Computed values

Q: What does r²SCAN give for MgMnCu$_4$In$_2$ (space group P4/mmm, #123)?
A: The manganese 3d density of states at the Fermi energy per eV per manganese atom is 0.39, the copper 3d density of states at the Fermi energy per eV per copper atom is 0.065, the indium 5s density of states at the Fermi energy per eV per indium atom is 0.048 and the indium 5p density of states at the Fermi energy per eV per indium atom is 0.37.

Task: estimate the r2SCAN+rVV10 result for the cubic beryllium telluride (110)/tetragonal copper indium diselenide (110) heterojunction (remark: this method missed its lab check).
Answer: conduction-band edge of BeTe above that of CuInSe$_2$ 1.80 eV

Q: What does r²SCAN give for La$_3$YIn$_2$ (space group Pmc2$_1$, #26)?
A: The small-sphere absorption in water over the 400–700 nm range is 18 μm²/μm³ and the small-sphere absorption in water over the 700–1350 nm range is 4.5 μm²/μm³.

Task: estimate the r2SCAN+rVV10 result for ordered AuIn$_{0.5}$Ga$_{0.5}$Te$_2$ (space group I-42m, #121).
Answer: V/N 31 A^3/atom

Q: What does HSE06 give for CaAuCuGe$_2$ (space group I-4m2, #119)?
A: The formation energy is -0.4 eV atom⁻¹.

Q: What does RPA@r2SCAN give for SrNiH6 (space group R-3m)?
A: The formation energy is -0.2 eV atom⁻¹.

Task: estimate the r²SCAN result for LaCrAl$_4$ (space group Pmma, #51).
Answer: magnitude of C$_Q$(Cr) 9.54 MHz and highest nuclear quadrupole resonance frequency of chromium 4.79 MHz

Q: What does r²SCAN give for K$_3$Sr$_2$IrO$_6$ (space group C2/m, #12)?
A: The effective electron mass in the a direction is 3.2 m0.

Q: What does r²SCAN give for sodium orthostannate (space group P-1, #2)?
A: The electron effective mass for density of states calculations is 0.42 m0, the N$_C$ (300 K) is 6.7e+18 per cm³, the energy difference between the first and second conduction bands is 2.13 eV, the effective hole mass is 19 m0, the hole DOS mass m$_{dh}$ is 24 m0 and the hole effective density of states (Nv) at room temperature is 3e+21 per cm³.

Task: estimate the r2SCAN with HSE06 band edges result for an In monovacancy in yttrium indate (space group P6$_3$cm, #185).
Answer: charge-state transition level (3-/2-) referenced to the VBM 2.27 eV and charge-state transition level (3-/2-) under the CBM 1.30 eV

Q: What does r2SCAN, with independent particles give for CaLaAl$_4$Si$_4$ (space group P-3m1, #164)?
A: The k$_{film}$(365 nm) is 2.80 and the n$_{film}$(365 nm) is 3.62.

Q: What does PBE0 give for LiAg$_3$Sr$_4$As$_4$ (space group I-42m, #121)?
A: The calculated E$_g$ is 1.2 eV.

Task: estimate the r²SCAN result for Sr$_3$Pd$_2$Ga$_2$ (space group Pbcm, #57).
Answer: strontium 4d density of states at the Fermi energy per eV per strontium atom 0.42, palladium 4d density of states at the Fermi energy per eV per palladium atom 0.17, gallium 4s density of states at the Fermi energy per eV per gallium atom 0.022 and gallium 4p density of states at the Fermi energy per eV per gallium atom 1.03

Q: What does r²SCAN give for Mg$_3$IrO$_6$ (space group R-3, #148)?
A: The calculated density is 5.54 g/cm³ and the E$_{coh}$ is 5.00 eV atom⁻¹.

Task: estimate the r2SCAN shifted to the HSE06 gap result for Li$_3$Sr$_2$NbN$_4$ (space group Pnnm, #58).
Answer: index of refraction for a-polarized light (589 nm) 2.43, real part of the refractive index for E ∥ b at 589 nm 2.36 and n$_c$(589 nm) 2.46

Q: What does r²SCAN give for Ta$_3$WMn$_8$ (space group P1, #1)?
A: The total spin magnetization with SOC is 1.56 μB per formula unit.